Simulation summary

formula & space group & theory & result \\
\hline
Ba2CaAs4 & Fdd2 & r2SCAN+rVV10 & unit-cell volume (56 atoms) 1702 Å³ \\
F$_{6}$SrTc & #148 & r2SCAN & unit-cell volume (hexagonal axes, 24 atoms) 310.3 Å³; volume per atom 12.93 Å³ \\
Br$_{6}$K$_{2}$Ru & #12 & HSE06 & unit-cell volume 581.4 Å³; number of formula units Z 2; volume per atom 32.30 Å³ \\
SrBr$_{2}$ (strontium dibromide) & #141 & r2SCAN & unit-cell volume (12 atoms) 512.9 Å³ \\
Se$_{2}$Te & #166 & optPBE-vdW & unit-cell volume (hexagonal axes) 524.2 Å³; number of atoms in the cell 18 \\
GaLa$_{2}$Ni & #11 & r2SCAN & unit-cell volume 200.1 Å³; number of atoms in the cell 8; volume per atom 25.01 Å³ \\
ScSe (scandium monoselenide) & #187 & MS-B86bl & unit-cell volume (Z = 1) 41.98 Å³; volume per atom 20.99 Å³ \\
GeIrPtSi & #31 & PET-OMat-S (machine-learned potential) & unit-cell volume 124.9 Å³; number of formula units Z 2 \\
SSc$_{5}$Ta$_{4}$ & #139 & PBEsol & unit-cell volume 405.0 Å³; number of formula units Z 2 \\
Cu$_{2}$Sr$_{5}$Zn$_{5}$ & #12 & r2SCAN & unit-cell volume (Z = 2) 657.1 Å³; volume per atom 27.38 Å³ \\
CuF$_{4}$La & #123 & PBEsol+U+D3(BJ) & unit-cell volume (Z = 1) 83.74 Å³ \\
CSi5 & C222 & PBEsol & unit-cell volume (Z = 4) 390.3 Å³ \\
Ce$_{3}$GeN & #221 & PBEsol & unit-cell volume (Z = 1) 106.1 Å³ \\
Lu$_{3}$MgO & #47 & PBEsol & unit-cell volume (Z = 1) 103.1 Å³ \\
PbSeSnTe & #119 & SevenNet-0 (machine-learned potential) & unit-cell volume (Z = 4) 509.3 Å³ \\
rhombohedral Bi & R-3m & PBEsol & unit-cell volume (hexagonal axes) 206.6 Å³; number of atoms in the cell 6; volume per atom 34.43 Å³ \\